Computed values

Calculations on MgInGaTe4 (space group I-4) with r2SCAN+rVV10 yield an isochoric heat capacity (50 K) of 78.4 J/(mol K), an isochoric heat capacity (100 K) of 128.1 J/(mol K), an isochoric heat capacity (200 K) of 159.6 J/(mol K), an isochoric heat capacity (298 K) of 167.3 J/(mol K), an isochoric heat capacity (600 K) of 172.9 J/(mol K) and an isochoric heat capacity (1000 K) of 173.6 J/(mol K). With PBEsol+DMFT, we obtain for AlHfMo$_{3}$Nb$_{3}$ (space group R3) an electronic heat capacity coefficient γ of 10.200 mJ/(mol K²). Calculations on SrIr2Zn5 (space group Immm) with r2SCAN yield an energy above hull of 76 meV/atom, a cohesive energy of 3.20 eV/atom, a states at Fermi level of 0.35 per eV per atom, an unenhanced Sommerfeld coefficient of 6.64 mJ/(mol K²), a density of 8.67 g/cm³ and a formation energy with spin-orbit coupling of -0.264 eV/atom. Calculations on Co$_{2}$Ir (space group P$\bar{6}$m2) with PBEsol+DMFT (remark: not the ground state) yield an electronic heat capacity coefficient γ of 37.80 mJ/(mol K²). Calculations on FeInSe$_{3}$Zr (space group Cmcm) with r2SCAN yield an energy above hull of 124 meV/atom, a cohesive energy of 4.28 eV/atom, a states at Fermi level of 0.24 per eV per atom, an unenhanced Sommerfeld coefficient of 3.36 mJ/(mol K²) and a density of 5.81 g/cm³. Calculations on Co$_{2}$Ge$_{2}$Pr (space group I4/mmm) with r2SCAN yield an energy above hull of 0.0 meV/atom, a states at Fermi level of 0.56 per eV per atom, an unenhanced Sommerfeld coefficient of 6.55 mJ/(mol K²), a density of 7.94 g/cm³ and a net moment without 4f moments of 0.00 μB per formula unit. With r2SCAN, we obtain for Co$_{2}$Fe$_{2}$Ni$_{3}$ (space group C2/m) an energy above hull of 87 meV/atom, a cohesive energy of 4.73 eV/atom, a states at Fermi level of 0.88 per eV per atom, an unenhanced Sommerfeld coefficient of 14.49 mJ/(mol K²) and a density of 8.70 g/cm³. Calculations on Rb$_{2}$S$_{5}$ (dirubidium pentasulfide) (space group P2$_{1}$2$_{1}$2$_{1}$) with r2SCAN+rVV10 yield an isochoric heat capacity (50 K) of 73.5 J/(mol K), an isochoric heat capacity (100 K) of 114.1 J/(mol K), an isochoric heat capacity (200 K) of 147.0 J/(mol K), an isochoric heat capacity (298 K) of 159.6 J/(mol K), an isochoric heat capacity (600 K) of 170.1 J/(mol K) and an isochoric heat capacity (1000 K) of 172.9 J/(mol K). Calculations on CoB (cobalt monoboride) (space group Cmcm) with PBEsol+DMFT yield an electronic heat capacity coefficient γ of 1.972 mJ/(mol K²). Experimentally, CoB (Pnma) has a Sommerfeld coefficient of 0.66 mJ/(mol K²). With r2SCAN, we obtain for Cs$_{2}$PO$_{3}$F (caesium monofluorophosphate) (space group Pnma) a vibrational entropy (50 K) of 46.9 J/(mol K), a vibrational entropy (100 K) of 102.9 J/(mol K), a vibrational entropy (200 K) of 175.0 J/(mol K), a vibrational entropy (298 K) of 225.4 J/(mol K), a vibrational entropy (600 K) of 328.3 J/(mol K) and a vibrational entropy (1000 K) of 411.6 J/(mol K). Calculations on Co$_{4}$CuTa (space group F$\bar{4}$3m) ((001) plane strained biaxially by +3%) with PBEsol+DMFT yield an electronic heat capacity coefficient γ of 39.576 mJ/(mol K²). With r2SCAN, we obtain for Au2AgGe (space group Fm-3m) an energy above hull of 132 meV/atom, a cohesive energy of 3.32 eV/atom, a states at Fermi level of 0.17 per eV per atom, an unenhanced Sommerfeld coefficient of 1.56 mJ/(mol K²), a density of 13.43 g/cm³ and a formation energy with spin-orbit coupling of 0.091 eV/atom. Calculations on AlTi$_{7}$ (space group Fm$\bar{3}$m) with r2SCAN yield an energy above hull of 89 meV/atom, a cohesive energy of 4.61 eV/atom, a states at Fermi level of 1.14 per eV per atom, an unenhanced Sommerfeld coefficient of 21.52 mJ/(mol K²) and a density of 4.39 g/cm³. Calculations on CrRu$_{3}$V$_{4}$ (space group Pmmm) with r2SCAN yield an energy above hull of 11 meV/atom, a cohesive energy of 5.43 eV/atom, a states at Fermi level of 0.80 per eV per atom, an unenhanced Sommerfeld coefficient of 15.12 mJ/(mol K²) and a density of 8.79 g/cm³. With r2SCAN, we obtain for AlAu$_{4}$Mg$_{3}$ (space group P4/mmm) an energy above hull of 17 meV/atom, a cohesive energy of 3.36 eV/atom, a states at Fermi level of 0.26 per eV per atom, an unenhanced Sommerfeld coefficient of 4.88 mJ/(mol K²), a density of 10.79 g/cm³ and a formation energy with spin-orbit coupling of -0.566 eV/atom. With r2SCAN, we obtain for Rh$_{4}$Sm$_{5}$ (space group Pnma) a states at Fermi level of 0.42 per eV per atom, an unenhanced Sommerfeld coefficient of 9.00 mJ/(mol K²) and a density of 9.34 g/cm³.